Calculations on Ba₈FeNb₆O₂₄ (space group C2/m) with r2SCAN+U yield a distance to the convex hull of 0.0 meV atom⁻¹ and a volumetric mass density of 6.29 g/cm³.

With DFT-r2SCAN, we obtain for Ba₂Ir₃As₄ (space group Fmmm) an absolute value of eQV_zz/h at the arsenic nucleus of 102 MHz and a highest As NQR frequency of 50.9 MHz.

Calculations on ordered GaSb₀.₂₅As₀.₇₅ (space group P-43m) with r2SCAN+rVV10 yield a cell volume per atom of 24.0 A^3/atom.

With r2SCAN+rVV10 with HSE06 band edges, we obtain for N_O in PdSeO₃ (space group C2/m) (site 4i at 0.11 0 0.87, in equilibrium with the phases into which the crystal would decompose) a formation energy with the Fermi level at midgap of 2.62 eV.